DFT results

Within HSE06 hybrid DFT, NiZnB2O5 (space group No. 2) is found to have a cell volume V of 171.7 Å³ and a number of formula units Z of 2.